Within PET-OMat-S+D3(BJ) (machine-learned potential), Pr2Zr2O5S2 in I4/mmm (at 7.5 GPa) is found to have a mean atomic volume of 16.7 Å3/atom.

Ag2In2S5Zn in Cm, #8 was studied in r2SCAN, where its piezoelectric stress coefficient e_33 maximized over crystal orientation equals 0.34 C/m², its longitudinal piezoelectric d constant maximised over direction equals 6.4 pC/N, its highest shear-mode piezoelectric charge coefficient equals 12.1 pC/N, its magnitude of the hydrostatic piezoelectric coefficient d_h equals 0.4 pC/N, its piezoelectric voltage constant g_33 maximized over crystal orientation equals 72.1 mV m/N and its maximum thickness-mode electromechanical coupling coefficient k_t² equals 1.3 %.

Ag4AlIn2Sr in R-3m, #166 was studied in r2SCAN, where its electric field gradient (EFG) V_zz at strontium nuclei equals -0.64 ×10²¹ V/m², its η_Q(Sr) equals 0.00, its Sr NQCC (absolute value) equals 4.71 MHz, its highest Sr NQR frequency equals 0.785 MHz, its electric field gradient (EFG) V_zz at indium nuclei equals 6.09 ×10²¹ V/m² and its η_Q(In) equals 0.00.

Mg2PbTe4Zn in Pm, #6 (under uniaxial strain of +1.5% in the [100] direction) was studied in PBEsol+D3, where its theoretical bandgap equals 0.65 eV.

La2PtRu3 in R-3m, #166 was studied in SevenNet-0 (machine-learned potential), where its lowest zone-center optical phonon frequency (negative if imaginary) equals -52.91 1/cm.

Within r2SCAN, Pd5AuIn6 in Cmmm is found to have an intensity reflection coefficient at 450 nm of 52 %, an intensity reflection coefficient at 550 nm of 56 %, an intensity reflection coefficient at 633 nm of 59 % and an intensity reflection coefficient at 650 nm of 60 %.

Within PBEsol, the (101) face of PTi3 in Pnma, #62 is found to have a workfunction of 3.69 eV.

Within HSE06, Cu4Mg2V6O21 in P1 is found to have a magnitude of the largest Cu magnetic moment within atomic spheres of 0.76 μB.

La3YCu2 in Pmc21 was studied in r2SCAN, where its Drude plasma frequency equals 2.66 eV, its root-mean-square Fermi velocity equals 2.93 ×10⁵ m/s, its product of resistivity and mean free path equals 21.4 ×10⁻¹⁶ Ω m², its plasma frequency along the direction where it is lowest equals 1.84 eV, its ω_p,max equals 3.03 eV and its best-axis ρλ equals 15.6 ×10⁻¹⁶ Ω m².

Mn2MoV3 in P4/mmm, #123 was studied in r2SCAN (remark: metallic, and in good metals electrons carry most of the heat), where its bulk/shear modulus ratio equals 1.27, its longitudinal speed of sound equals 5.94 km/s, its transverse sound velocity equals 3.69 km/s, its mean sound velocity v_m equals 4.06 km/s, its θ_Debye equals 506 K and its minimum lattice thermal conductivity equals 1.3 W/mK.

Ca2CoO6Rh in P-1, #2 was studied in r2SCAN, where its mean atomic volume equals 10.7 Å3/atom.

N3PSi in P2_1, #4 was studied in GW (G0W0@r2SCAN), where its theoretical bandgap equals 6.72 eV.

Within r2SCAN+rVV10, Hg2(H4TeO6)(H6TeO6)·2H2O in P-1, #2 is found to have a C24 of 1.0 GPa, a C25 of -1.7 GPa, a C26 of -6.5 GPa, a C34 of -0.1 GPa, a C35 of 5.7 GPa and a C36 of -8.8 GPa.

Within Boltzmann equation in r2SCAN, B4CrY in Pbam, #55 (remark: without scattering by electrons or spins) is found to have an anisotropy factor κ_lat(max)/κ_lat(min) at T = 300 K from the BTE with the r2SCAN meta-GGA of 1.26, a smallest eigenvalue of the κ_L tensor at 300 K (r2SCAN-BTE) of 46.53 W/mK and an avg. lattice thermal conductivity (LTC) at 300 K with the r2SCAN meta-GGA of 51.5 W/mK.

Within r2SCAN, La4O4Sb3 in Amm2, #38 is found to have a L* of 64, a CIELAB a* of -10, a colour coordinate b* of -8 and a chroma C* of 13.

Within TASK, PdSiZr in P6_3mc, #186 is found to have an average DOS within approximately ±0.2 eV of the Fermi level of 0.225 states/eV per atom.

Within r2SCAN+U, BaFeO8P2 in C2/m, #12 is found to have a Bader volume averaged over Ba sites of 24.9 Å³, a Bader volume averaged over Fe sites of 7.0 Å³, a Bader volume averaged over P sites of 2.8 Å³ and a Bader volume averaged over O sites of 15.3 Å³.

Within HISS, Ti on the Ni site in CuAl2-type NiTa2 (on 1 of 8 sublattice sites) is found to have an average DOS within approximately ±0.4 eV of the Fermi level of 0.644 states/eV per atom.

Within r2SCAN, O33Ta28 in Cmmm, #65 is found to have a mean atomic volume of 12.6 Å3/atom.

B3 BeTe(110) grown on orthorhombic BaMgF4(010) was studied in r2SCAN+rVV10, where its work of separation W_sep equals 0.79 J/m², its shortest nearest-neighbour distance across the interface equals 1.62 Å and its potential step due to the interface dipole equals 1.87 eV.

C18H16FNO2S2 in P-1 was studied in r2SCAN+rVV10, where its splitting of the top two valence bands equals 0.00 eV.

The (010) face of Al5As2P2Sb in Cm, #8 (4.0 Å thick film) was studied in PBEsol, where its surface electron affinity (EA) equals 3.80 eV.

Br2Cs2F4Ru in Fmmm, #69 was studied in r2SCAN+rVV10, where its mean Ru spin magnetic moment including the spin polarization it induces equals 2 μB.

Within r2SCAN + SOC, electron transport in calcite-type gallium borate is found to have a maximum power factor divided by relaxation time at 300 K of 3.8 ×10¹⁰ W/(m K² s), a maximum power factor divided by relaxation time at 600 K of 11 ×10¹⁰ W/(m K² s) and a maximum power factor divided by relaxation time at 900 K of 19 ×10¹⁰ W/(m K² s).

Within r2SCAN, Sc3Pt3Zn2 in P63/mcm is found to have a bare intraband plasma frequency ħω_p of 3.43 eV, a lowest principal unscreened plasma frequency of 3.14 eV, a lowest plasmon frequency of 12.23 eV, a plasmonic figure of merit −ε′/ε″ at 633 nm of 0.46, a solar absorptivity of the opaque material of 38 % and a daylight transmittance of a 10 nm film of 31 %.

YNi2Cu in R-3m was studied in r2SCAN, where its C11 equals 210 GPa, its C12 equals 104 GPa, its C13 equals 91.1 GPa, its C33 equals 219 GPa, its C44 equals 43.9 GPa and its C14 equals 7.2 GPa.

Within r2SCAN+rVV10 with HSE06 band edges, Fm-3m NiO(100) on I-4 InPS4(100) is found to have a band offset VBM(film) − VBM(substrate) of 1.53 eV and a band offset CBM(film) − CBM(substrate) of 2.69 eV.

Within HISS, CSbZr2 in P6_3/mmc, #194 is found to have a lowest zone-center optical phonon frequency (negative if imaginary) of 84.83 1/cm.

beta-beryllium nitride (biaxially strained by +2.4% in the (0001) plane) was studied in LDA (remark: without LO-TO splitting), where its highest optical phonon frequency at Γ equals 1150 1/cm.

NbVC in P3m1 was studied in r2SCAN, where its L* equals 79, its colour coordinate b* equals 1 and its chroma C* equals 1.

Within r2SCAN, LiGeTaO5 in P21/c is found to have a largest phonon frequency in the Brillouin zone of 972 1/cm, a highest LO phonon frequency at Γ of 971 1/cm, a mean phonon frequency of 396 1/cm, a Debye temperature Θ_D based on the mean phonon frequency ⟨ω⟩ of 760 K, a largest gap in the vibrational density of states (VDOS) of 62 1/cm and a zero-point vibrational energy (ZPVE) of 73.7 meV/atom.

Within r2SCAN, CaPdSiZn2 in Imm2, #44 is found to have a mean atomic volume of 18.0 Å3/atom.